DFT results

| formula | space group | functional | result |
|---|---|---|---|
| Fe$_{2}$PtPd | Pmmm, #47 | PET-OMat-S (machine-learned potential) | cell volume V 55.59 Å³; number of atoms in the cell 4; volume per atom 13.90 Å³ |
| Y$_{2}$Cu$_{3}$Zn | R-3m, #166 | r2SCAN | unit cell volume (hexagonal axes, 18 atoms) 311.9 Å³ |
| NaFeF$_{3}$ | P-1, #2 | r2SCAN+U | unit cell volume (10 atoms) 128.6 Å³ |
| BiSbTe$_{3}$ | R3m, #160 | r2SCAN+rVV10 | unit-cell volume (hexagonal axes) 508.6 Å³; number of atoms in the cell 15; volume per atom 33.91 Å³ |
| RuCu$_{3}$ | P4/mmm, #123 | PET-OMat-S (machine-learned potential) | unit cell volume (Z = 1) 49.69 Å³; volume per atom 12.42 Å³ |
| InAlSb2 | P3m1 | r2SCAN | unit cell volume 129.1 Å³; number of atoms in the cell 4 |
| Rb$_{3}$Tl$_{2}$Gd$_{3}$O$_{8}$ | R3m, #160 | PBE | conventional cell volume (hexagonal axes) 879.4 Å³; number of formula units Z 3 |
| V$_{2}$Ru$_{4}$ZnSi | P4/nmm, #129 | PBEsol | unit cell volume (Z = 2) 205.4 Å³ |
| SrIr$_{2}$Sn$_{2}$ | I4/mmm, #139 | r2SCAN | conventional cell volume (10 atoms) 223.3 Å³; volume per atom 22.33 Å³ |
| B$_{3}$NP$_{2}$ | Imm2, #44 | PBEsol | conventional cell volume 114.1 Å³; number of formula units Z 2; volume per atom 9.509 Å³ |
| PdPtAg$_{2}$O$_{4}$ | P2/m, #10 | LDA | volume of the unit cell 102.1 Å³; number of formula units Z 1 |
| geikielite (MgTiO$_{3}$) | - | AM05 | volume of the conventional unit cell (hexagonal axes) 310.6 Å³; number of atoms in the cell 30 |